{"formula": "Sr3GaN3(0001) covered by LaMg(100)", "xc": "r2SCAN+rVV10", "remark": "this method failed a lab check: work of separation", "work of interfacial separation [J m⁻²]": 1.58}
{"formula": "SnH2F2", "sg": "No. 15", "case": "P = 4 GPa", "xc": "r2SCAN+D3(BJ)", "reciprocal of the direction-averaged inverse hole effective mass [m0]": 0.724}
{"formula": "AmVSi2O7", "sg": "No. 5", "xc": "r2SCAN+U", "energy above hull (E_hull) [meV per atom]": 45, "ρ_calc [g cm⁻³]": 5.83, "formation energy with SOC [eV atom⁻¹]": -3.046}
{"formula": "Ag2Au7Zn2", "sg": "No. 2", "xc": "DFT (r2SCAN)", "Ag 4d electron count per atom (filled states)": 9.9, "occupied Ag 4d band center relative to the Fermi level [eV]": -4.87, "Au 5d electron count per atom (filled states)": 9.8, "occupied Au 5d band center relative to the Fermi level [eV]": -4.44, "Zn 3d electron count per atom (filled states)": 10, "occupied Zn 3d band center relative to the Fermi level [eV]": -7.69}